DFT (PBEsol) predicts that cristobalite-type boron orthophosphate in I$\bar{4}$ has a calculated smallest valence-to-conduction band gap at the same k-point of 7.543 eV.

r2SCAN meta-GGA predicts that LiMg$_3$Pt$_2$As in Cmme has a density of 7.40 g/cc, a ΔE vs. competing phases of 187 meV atom⁻¹, a cohesion energy of 3.71 eV atom⁻¹ and an electronic density of states at the Fermi level N(E$_F$) of 0.25 per eV per atom.